{"formula": "MgK2F4", "sg": "I4/mmm, tetragonal", "xc": "GGA-PBEsol", "frequency of the lowest Γ-point optical mode (negative values denote imaginary frequencies) [cm^-1]": 110.7, "average lattice thermal conductivity at room temperature [W/(m·K)]": 3.129, "lattice contribution to the thermal conductivity normal to the c axis at room temperature [W/(m·K)]": 3.720, "lattice thermal conductivity κL along c at room temperature [W/(m·K)]": 1.948, "average lattice thermal conductivity of the isotopically pure crystal at room temperature [W/(m·K)]": 3.150}
{"formula": "Mg8Os3SiH18", "sg": "Cmmm", "xc": "HSE06 hybrid DFT", "calculated VBM–CBM gap [eV]": 2.22}
{"formula": "KB5C", "sg": "P4mm, tetragonal", "xc": "GGA-PBE", "magnetic moment [μ_B/atom]": 0.00}
{"formula": "LaIrP", "sg": "I41md", "xc": "PET-MAD, quasi-harmonic to first order (on a structure that the potential relaxed and DFT didn't)", "mean linear thermal expansivity at room temperature calculated with a machine-learned force field (MLFF) [10⁻⁶/K]": 10.2, "mean αL (ML potential, 300–1000 K) [10⁻⁶/K]": 10.6, "Grüneisen γ (300 K, ML potential)": 1.97, "linear thermal expansion coefficient along the a axis at room temperature from a machine-learning potential [10⁻⁶/K]": 9.2, "MLIP-predicted axial thermal expansion coefficient αb at room temperature [10⁻⁶/K]": 9.2, "coefficient of linear thermal expansion parallel to c at room temperature (machine learning force field) [10⁻⁶/K]": 12.2}